First-principles data

crystal	space group	theory	result
CPZr2	R-3m	r2SCAN meta-GGA	interband ε2 (3 eV) 14; interband ε2 (5 eV) 9.5
La5PSi3	P6_3/mcm	r2SCAN meta-GGA	interband ε2 (0.5 eV) 24; interband ε2 (0.75 eV) 27; interband ε2 (1 eV) 26; interband ε2 (1.25 eV) 21; interband ε2 (1.5 eV) 14; interband ε2 (2 eV) 15
NbNi9Sc2	P4/mmm	r2SCAN meta-GGA	interband ε2 (0.5 eV) 6.7; interband ε2 (0.75 eV) 11; interband ε2 (1 eV) 28; interband ε2 (1.25 eV) 37; interband ε2 (1.5 eV) 46; interband ε2 (2 eV) 40
AlLu	Pbcm	r2SCAN meta-GGA	interband ε2 (0.5 eV) 73; interband ε2 (0.75 eV) 50; interband ε2 (1 eV) 43; interband ε2 (1.25 eV) 32; interband ε2 (1.5 eV) 30; interband ε2 (2 eV) 20